| Formula | Symmetry | Functional | Result |
|---|---|---|---|
| VBaF4 | Cmcm | r²SCAN+U | mean spins with what they induce (V) 3 μB |
| MnGe2F6 | P21/c | r²SCAN+U | mean spins with what they induce (Mn) 5 μB |